amorphous Ge32Sb20S48
functional: r²SCAN+D3
remark: a learned potential made the glass
formation energy: -0.145 eV atom⁻¹